r2SCAN predicts that a (10-11)-oriented Hf2CN4 surface (space group P-3m1) (thickness t = 8.5 Å) has an E_vac − E_VBM of 5.77 eV.

r2SCAN gives a (10-1)-oriented K4Mo2O6S2·3H2O surface (space group C2/c) (K termination above S, from the bulk band edges) an E_vac − E_VBM of 5.75 eV.